First-principles data

Within DFT-r2SCAN, Zr$_{2}$W$_{4}$Al$_{3}$C$_{3}$ (C2/c, no. 15) is found to have a N(E$_{F}$) with SOC of 0.43 per eV per atom and a binding energy per atom relative to free atoms (SOC included) of 6.66 eV per atom.
Ca$_{3}$Cu$_{2}$Sn$_{3}$ (C2/m, no. 12) was studied in DFT-r2SCAN, where its N(E$_{F}$) with SOC equals 0.32 per eV per atom.